Within r²SCAN+rVV10, LaIrIn$_{4}$ (No. 63) is found to have a magnetic moment per formula unit of 0.00 μB.